formula  symmetry  theory  result
Pb2AgCaO6  No. 65  r2SCAN meta-GGA  cell volume V 287.4 Å³; number of formula units Z 2
HfTiCN  No. 160  MS-PBEl  volume of the conventional unit cell (hexagonal axes) 131.8 Å³; number of atoms in the cell 12; volume per atom 10.98 Å³